Computed values

Within r2SCAN, BeAlF5 (#15) is found to have a distance to the convex hull of 5 meV/atom, an atomization energy per atom of 5.39 eV atom⁻¹ and a ρ_calc of 2.91 g/cm³.
amorphous Sb28Ge23P14Te35 was studied in r2SCAN+rVV10 (remark: a learned potential made the glass), where its constant-volume specific heat (harmonic approximation, 100 K) equals 0.186 kJ/(kg K), its constant-volume specific heat (harmonic approximation, 150 K) equals 0.213 kJ/(kg K), its constant-volume specific heat (harmonic approximation, 200 K) equals 0.227 kJ/(kg K), its constant-volume specific heat (harmonic approximation, 250 K) equals 0.234 kJ/(kg K), its constant-volume specific heat (harmonic approximation, 300 K) equals 0.239 kJ/(kg K) and its constant-volume specific heat (harmonic approximation, 400 K) equals 0.243 kJ/(kg K).
monolayer arsenene on Cd(0001) was studied in r2SCAN+rVV10, where its rigid work of separation equals 0.438 J/m², its interlayer distance equals 3.17 Å and its WF of the contact equals 3.94 eV.
Within PET-MAD-S 1.6 (machine-learned potential), Sr5LaN4 (C2/m) (+1% biaxial strain in the (100) plane) is found to have a mean atomic volume of 24.1 Å³/atom.
the cubic TmAu(110)/tetragonal SrMoO4(101) interface was studied in r2SCAN+rVV10 (remark: this method failed a lab check: work of separation), where its work of interfacial separation equals 1.24 J/m².
Within r2SCAN+rVV10, CaAl2O4 (#11) is found to have a rigidity modulus of 102 GPa and a Young's modulus of 256 GPa.
Ge2SiSe6 (C2/c) was studied in HSE06, where its computed E_g (direct) equals 1.99 eV.
CaBe2(PO4)2 (P21/c) was studied in r2SCAN, where its ΔE_f equals -2.91 eV atom⁻¹.
ScHf2Zn2 (#63) was studied in r2SCAN, where its Im ε_inter at ħω = 0.5 eV equals 48, its Im ε_inter at ħω = 0.75 eV equals 36, its Im ε_inter at ħω = 1 eV equals 34, its Im ε_inter at ħω = 1.25 eV equals 32, its Im ε_inter at ħω = 1.5 eV equals 27 and its Im ε_inter at ħω = 2 eV equals 23.
RbHgInF6 (#149) was studied in SevenNet-0 (machine-learned potential), where its frequency of the lowest Γ-point optical mode (negative values denote imaginary frequencies) equals 43.80 cm⁻¹.
Ba7Bi8O24 (R32) was studied in r2SCAN, where its net spin moment equals 0.00 μB per atom.
Within r2SCAN+rVV10, Ge5Te6 (#166) is found to have a real part of the dielectric constant at a wavelength of 633 nm of 16 and an imaginary permittivity ε″ at 633 nm of 44.